Hf4RhAg (space group P4/mmm); MS0; V/N 19.1 Å3/atom
Bi<sub>3</sub>Pd<sub>5</sub>Ba (space group Cmcm, #63); r2SCAN; V/N 23.4 Å3/atom
ScCoSr<sub>2</sub>AsO<sub>3</sub> (space group P4/nmm, #129); r2SCAN; V/N 15.8 Å3/atom
Ca<sub>4</sub>SeS<sub>3</sub> (space group P4/mmm, #123); r2SCAN; V/N 23.9 Å3/atom